## Sr3Al2O6 (P21), (011) surface
r²SCAN results
E_surf: 0.94 J/m2

## Fe1 Nb6 Rh1 (Pm3̄), (110) face
r²SCAN results
E_surf: 2.83 J/m2

## Al5 Os8 Re2 Ta5 (I4/mmm), (100) face
r²SCAN results
E_surf: 3.08 J/m2

## Au2 Ba1 Ga2 Hf1 (P6̄m2), (112̄0) face, film 4.4 angstroms in thickness
GGA-PBEsol results
E_surf: 1.22 J/m2

## thorianite (ThO₂), (110) face, terminated by a half-occupied layer of ThO₂ over ThO₂
r²SCAN results
E_surf: 1.24 J/m2

## Na2Sn2Se3 (Cc), (010) surface
r²SCAN+rVV10 results
E_surf: 0.34 J/m2

## Ge1 Sb2 Ti5 (I4/mcm), (101) face, terminated by Ti over Sb
r²SCAN results
E_surf: 1.53 J/m2

## K2Bi8Se13 (C2/m), (101) surface
r²SCAN results
remark: may be polar
E_surf: 0.32 J/m2